Crystal	Space group	Case	Functional	Remark	Result
PtS	P42/mmc	neutral Pt vacancy, Pt-rich	DFT (r2SCAN)	-	defect formation enthalpy ΔH<sub>f</sub> 2.47 eV
HfNiAl(101)	#74	no spin	DFT (r2SCAN)	-	surface energy γ 2.02 J m⁻²
BaSr7Nb8O24	Pm-3m	-	DFT (r2SCAN)	metallic, and in good metals electrons carry most of the heat	K/μ 2.04; longitudinal sound velocity 7.05 km s⁻¹; v<sub>t</sub> 3.84 km s⁻¹; mean acoustic wave velocity 4.28 km s⁻¹; Debye temp. 539 K; minimum lattice thermal conductivity 1.5 W m⁻¹ K⁻¹
Pb<sub>4</sub>CdTe<sub>2</sub>Se<sub>3</sub>	#8	-	BEEF-vdW	-	average electron effective mass 0.25 m₀